Calculated properties

Formula  Space group  Method  Average distance from the Zr site to its 8 nearest neighbors [Å]
monoclinic ZrTa₂W₈  No. 12  DFT (r2SCAN)  2.838